DFT results

Formula, Space group, Functional, Volume [Å³/atom]
orthorhombic Cu2O5V, Pnnm, r²SCAN, 13